Within r²SCAN, barium gold silicide (BaAu<sub>4</sub>Si) [Cmcm] is found to have an energy above hull of 95 meV/atom, a cohesive energy of 3.83 eV/atom, a states at Fermi level of 0.29 per eV per atom, an unenhanced Sommerfeld coefficient of 4.14 mJ/(mol K²), a density of 11.65 g/cm³ and a formation energy with spin-orbit coupling of -0.427 eV/atom. calcium yttrium selenide (CaY<sub>2</sub>Se<sub>4</sub>) [Imma] was studied in r²SCAN+rVV10, where its isochoric heat capacity (50 K) equals 58.1 J/(mol K), its isochoric heat capacity (100 K) equals 122.5 J/(mol K), its isochoric heat capacity (200 K) equals 158.2 J/(mol K), its isochoric heat capacity (298 K) equals 167.3 J/(mol K), its isochoric heat capacity (600 K) equals 172.9 J/(mol K) and its isochoric heat capacity (1000 K) equals 173.6 J/(mol K). Within r²SCAN, the Nb-V-Mo-Ru compound NbVMoRu [F-43m] is found to have an energy above hull of 39 meV/atom, a cohesive energy of 6.02 eV/atom, a states at Fermi level of 0.38 per eV per atom, an unenhanced Sommerfeld coefficient of 3.60 mJ/(mol K²) and a density of 9.44 g/cm³. HfCr2N [Cmmm] was studied in PBEsol+DMFT, where its electronic heat capacity coefficient γ equals 15.296 mJ/(mol K²).